Calculated properties

Formula, Symmetry, Method, Result
HfZrCTe, P63mc, DFT (r2SCAN), cell volume 143.2 Å³; number of formula units Z 2
LiGaGeO4, R-3, DFT (r2SCAN), "cell volume (hexagonal axes, Z = 18) 1565 Å³"
CuAu-ordered InGaP2, P-4m2, PET-OMAD-S+D3(BJ) (machine-learned potential), cell volume 88.14 Å³; number of atoms in the cell 4
TaV2C2, R-3m, DFT (r2SCAN), "cell volume (hexagonal axes, 15 atoms) 166.5 Å³; volume per atom 11.10 Å³"